Computed values

delafossite AgAlO₂ (R-3m), under 12 GPa by HSE06+BSE -> binding energy of the lowest direct exciton 0.413 eV, energy of the lowest bright exciton 3.863 eV, refractive index at 589 nm with excitons 2.478
AlB2N3 (I-4m2), +2.25% biaxial strain in the (110) plane, other dimensions held by HSE06+BSE -> binding energy of the lowest direct exciton 0.311 eV, refractive index at 589 nm with excitons 2.196
NaO₄RbSe (I-4) by HSE06+BSE -> binding energy of the lowest direct exciton 2.901 eV, energy of the lowest bright exciton 4.480 eV, refractive index at 589 nm with excitons 1.540